According to HSE, barium phosphide (I4̄2d) has a calculated E_g of 0.66 eV.